DFT results

We ran r2SCAN+rVV10 on C22H30O4S2Si2 (space group P-1) and found that its C45 is 0.5 GPa, its C46 is -1.3 GPa and its C56 is -0.1 GPa.
We ran r2SCAN+rVV10 on ZrMo2O8 (space group C2/m, #12) and found that its C11 is 66.0 GPa, its C12 is 37.7 GPa, its C13 is 6.8 GPa, its C22 is 150 GPa, its C23 is 20.9 GPa and its C33 is 26.3 GPa.
When C13H16BNO2 (space group C2/c, #15) is calculated with r2SCAN+rVV10, the C46 is 0.2 GPa.
We ran r2SCAN on Zr2CuGe (space group P21/m, #11) and found that its C46 is -11.4 GPa.